First-principles data

Crystal  Space group  Theory  Remark  Result
Sc$_{4}$MgGa$_{5}$  P4/mmm  DFT (r2SCAN)  -  elastic constant (C11) 87.8 GPa; elastic constant (C12) 67.0 GPa; elastic constant (C13) 71.7 GPa; elastic constant (C33) 87.7 GPa; elastic constant (C44) 59.1 GPa; elastic constant (C66) 55.7 GPa
Hf3NiRhPdAl3  P-6  DFT (r2SCAN)  -  elastic constant (C11) 253 GPa; elastic constant (C12) 101 GPa; elastic constant (C13) 132 GPa; elastic constant (C33) 202 GPa; elastic constant (C44) 102 GPa
BaNbS$_{3}$  P6$_{3}$/mmc  DFT (r2SCAN)  -  elastic constant (C11) 85.7 GPa; elastic constant (C12) 34.9 GPa; elastic constant (C13) 22.4 GPa; elastic constant (C33) 157 GPa; elastic constant (C44) 1.6 GPa
Sr$_{6}$GeO$_{8}$  Fm$\bar{3}$m  DFT (r2SCAN)  -  elastic constant (C11) 185 GPa; elastic constant (C12) 53.6 GPa; elastic constant (C44) 54.2 GPa
ZrP2S6  Fdd2  r²SCAN+rVV10  elastically unstable  elastic constant (C11) 16.5 GPa; elastic constant (C12) 8.9 GPa; elastic constant (C13) 3.7 GPa; elastic constant (C22) 21.5 GPa; elastic constant (C23) 15.6 GPa; elastic constant (C33) 48.1 GPa
La4SbSe3  I4/mmm  r²SCAN+rVV10  -  elastic constant (C11) 171 GPa; elastic constant (C12) 17.9 GPa; elastic constant (C13) 18.0 GPa; elastic constant (C33) 178 GPa; elastic constant (C44) 20.5 GPa; elastic constant (C66) 20.5 GPa
Ag4GaAl2  P3m1  DFT (r2SCAN)  -  elastic constant (C11) 135 GPa; elastic constant (C12) 86.8 GPa; elastic constant (C13) 69.3 GPa; elastic constant (C33) 173 GPa; elastic constant (C44) 31.0 GPa; elastic constant (C14) 0.5 GPa
La$_{5}$Ru$_{3}$Ga$_{2}$  I2$_{1}$3  DFT (r2SCAN)  -  elastic constant (C11) 119 GPa; elastic constant (C12) 53.2 GPa; elastic constant (C44) 18.3 GPa
V$_{3}$GeC  Cmcm  DFT (r2SCAN)  -  elastic constant (C11) 342 GPa; elastic constant (C12) 165 GPa; elastic constant (C13) 146 GPa; elastic constant (C22) 256 GPa; elastic constant (C23) 146 GPa; elastic constant (C33) 432 GPa
Sc$_{5}$Mg$_{4}$Pt$_{4}$  I4/m  DFT (r2SCAN)  -  elastic constant (C11) 108 GPa; elastic constant (C12) 81.3 GPa; elastic constant (C13) 79.8 GPa; elastic constant (C33) 133 GPa; elastic constant (C44) 35.2 GPa; elastic constant (C66) 18.4 GPa
YPd$_{3}$Zn$_{9}$  C2/m  DFT (r2SCAN)  -  elastic constant (C11) 184 GPa; elastic constant (C12) 77.3 GPa; elastic constant (C13) 75.9 GPa; elastic constant (C22) 157 GPa; elastic constant (C23) 106 GPa; elastic constant (C33) 152 GPa
Ba$_{4}$Pb$_{2}$Zn$_{4}$B$_{14}$O$_{31}$  P1  DFT (r2SCAN)  -  elastic constant (C44) 16.4 GPa; elastic constant (C55) 16.9 GPa; elastic constant (C66) 42.0 GPa; elastic constant (C14) -0.6 GPa; elastic constant (C15) 16.1 GPa; elastic constant (C16) -5.0 GPa
Bi$_{2}$MnRuO$_{8}$  Cmmm  r²SCAN+U  -  elastic constant (C11) 340 GPa; elastic constant (C12) 8.0 GPa; elastic constant (C13) 152 GPa; elastic constant (C22) 307 GPa; elastic constant (C23) 88.5 GPa; elastic constant (C33) 317 GPa
In6S7  P21/m  DFT (r2SCAN)  -  elastic constant (C44) 28.6 GPa; elastic constant (C55) 14.1 GPa; elastic constant (C66) 26.2 GPa; elastic constant (C15) 1.9 GPa; elastic constant (C25) 2.6 GPa; elastic constant (C35) 3.0 GPa
Ba$_{2}$SrLaSe$_{4}$  P2/m  r²SCAN+rVV10  -  elastic constant (C11) 84.8 GPa; elastic constant (C12) 25.9 GPa; elastic constant (C13) 37.2 GPa; elastic constant (C22) 85.8 GPa; elastic constant (C23) 38.3 GPa; elastic constant (C33) 77.8 GPa
CaGe4O9  C2  DFT (r2SCAN)  -  elastic constant (C46) -16.0 GPa
Hf$_{2}$CrB$_{2}$  P4/mbm  DFT (r2SCAN)  -  elastic constant (C11) 368 GPa; elastic constant (C12) 115 GPa; elastic constant (C13) 109 GPa; elastic constant (C33) 325 GPa; elastic constant (C44) 189 GPa; elastic constant (C66) 150 GPa
CaCd$_{2}$  Imma  DFT (r2SCAN)  -  elastic constant (C11) 88.4 GPa; elastic constant (C12) 23.9 GPa; elastic constant (C13) 31.1 GPa; elastic constant (C22) 49.1 GPa; elastic constant (C23) 37.8 GPa; elastic constant (C33) 67.4 GPa
B-type Gd$_{2}$O$_{3}$  -  DFT (r2SCAN)  -  elastic constant (C46) 6.7 GPa
CaMgGa  Pmmn  DFT (r2SCAN)  -  elastic constant (C11) 46.8 GPa; elastic constant (C12) 35.8 GPa; elastic constant (C13) 30.5 GPa; elastic constant (C22) 68.5 GPa; elastic constant (C23) 26.1 GPa; elastic constant (C33) 72.5 GPa
Mn$_{2}$CoPd  P4/mmm  DFT (r2SCAN)  -  elastic constant (C11) 238 GPa; elastic constant (C12) 120 GPa; elastic constant (C13) 119 GPa; elastic constant (C33) 220 GPa; elastic constant (C44) 107 GPa; elastic constant (C66) 110 GPa
C10H8Br2N2Pb  C2/c  r²SCAN+rVV10  -  elastic constant (C11) 14.3 GPa; elastic constant (C12) 7.2 GPa; elastic constant (C13) 11.3 GPa; elastic constant (C22) 29.7 GPa; elastic constant (C23) 9.6 GPa; elastic constant (C33) 17.3 GPa
YTiIr$_{2}$Ga  I$\bar{4}$m2  DFT (r2SCAN)  -  elastic constant (C11) 172 GPa; elastic constant (C12) 140 GPa; elastic constant (C13) 139 GPa; elastic constant (C33) 249 GPa; elastic constant (C44) 17.0 GPa; elastic constant (C66) 58.2 GPa
Ba(AsF$_{6}$)$_{2}$  P1  r²SCAN+rVV10  -  elastic constant (C24) 0.1 GPa; elastic constant (C25) 2.1 GPa; elastic constant (C26) 0.1 GPa; elastic constant (C34) 2.1 GPa; elastic constant (C35) -1.4 GPa; elastic constant (C36) -1.1 GPa
BaTa$_{3}$Se$_{6}$  P6$_{3}$/mcm  r²SCAN+rVV10  -  elastic constant (C11) 134 GPa; elastic constant (C12) 36.8 GPa; elastic constant (C13) 25.6 GPa; elastic constant (C33) 95.7 GPa; elastic constant (C44) 20.4 GPa
CaIr$_{2}$P$_{2}$  P3$_{2}$21  DFT (r2SCAN)  -  elastic constant (C11) 202 GPa; elastic constant (C12) 121 GPa; elastic constant (C13) 111 GPa; elastic constant (C33) 257 GPa; elastic constant (C44) 68.4 GPa; elastic constant (C14) 4.9 GPa
C8H12O2  P21  r²SCAN+rVV10  -  elastic constant (C11) 32.3 GPa; elastic constant (C12) 5.9 GPa; elastic constant (C13) 10.9 GPa; elastic constant (C22) 25.6 GPa; elastic constant (C23) 7.5 GPa; elastic constant (C33) 17.2 GPa
C12H14N2S6  P-1  r²SCAN+rVV10  -  elastic constant (C11) 15.2 GPa; elastic constant (C12) 5.0 GPa; elastic constant (C13) 11.7 GPa; elastic constant (C22) 29.1 GPa; elastic constant (C23) 6.0 GPa; elastic constant (C33) 28.6 GPa
ZnMnSn2O6  R3  r²SCAN+U  -  elastic constant (C11) 298 GPa; elastic constant (C12) 150 GPa; elastic constant (C13) 97.8 GPa; elastic constant (C33) 209 GPa; elastic constant (C44) 35.3 GPa; elastic constant (C14) 14.7 GPa
Sm$_{2}$Pd$_{2}$Cd  P4/mbm  DFT (r2SCAN)  -  elastic constant (C11) 113 GPa; elastic constant (C12) 68.0 GPa; elastic constant (C13) 70.3 GPa; elastic constant (C33) 113 GPa; elastic constant (C44) 36.3 GPa; elastic constant (C66) 36.8 GPa
K$_{2}$Mg(H$_{2}$P$_{2}$O$_{7}$)$_{2}$·2H$_{2}$O  P$\bar{1}$  DFT (r2SCAN)  -  elastic constant (C45) -0.1 GPa; elastic constant (C46) 0.2 GPa; elastic constant (C56) 1.6 GPa
SnNb(PO$_{4}$)$_{2}$  C2/m  DFT (r2SCAN)  -  elastic constant (C11) 97.0 GPa; elastic constant (C12) 55.9 GPa; elastic constant (C13) 37.5 GPa; elastic constant (C22) 174 GPa; elastic constant (C23) 79.7 GPa; elastic constant (C33) 106 GPa